Formula  Symmetry  Theory  Remark  Result
L12 Fe<sub>3</sub>Ni  -  r²SCAN  -  unit-cell volume 46.64 Å³; number of formula units Z 1
Mg<sub>2</sub>VAu<sub>8</sub>  C2/m  r²SCAN  -  unit-cell volume (Z = 2) 378.2 Å³
SmYCo  Immm  GGA-PBEsol  doubtful  unit-cell volume (Z = 4) 292.7 Å³
Hf<sub>2</sub>RuRh  Fm-3m  SevenNet-l3i5 (machine-learned potential)  -  unit-cell volume (16 atoms) 276.8 Å³; volume per atom 17.30 Å³
SrMgCu<sub>2</sub>Cd<sub>2</sub>  P-3m1  r²SCAN-L  -  unit-cell volume 133.6 Å³; number of formula units Z 1
D022 VPt<sub>3</sub>  -  GGA-PBEsol  -  unit-cell volume 115.2 Å³; number of formula units Z 2
Tl<sub>2</sub>ZnSiTe<sub>4</sub>  I-42m  vdW-DF-cx  -  unit-cell volume 472.0 Å³; number of atoms in the cell 16; volume per atom 29.50 Å³
zinc-blende MnSe  F-43m  r²SCAN+rVV10  -  unit-cell volume (Z = 4) 196.2 Å³
La2YLuO6  Cm  MACE-MPA-0 (machine-learned potential)  -  unit-cell volume (20 atoms) 297.6 Å³
MoCu  Pmma  GGA-PBEsol  -  unit-cell volume 53.47 Å³; number of formula units Z 2; volume per atom 13.37 Å³
Mn<sub>4</sub>Ru<sub>2</sub>PbTe<sub>2</sub>  I4/mmm  r²SCAN  -  unit-cell volume (Z = 2) 360.5 Å³
CaSn<sub>2</sub>Bi<sub>2</sub>  R-3m  LDA  -  unit-cell volume (hexagonal axes) 456.8 Å³; number of formula units Z 3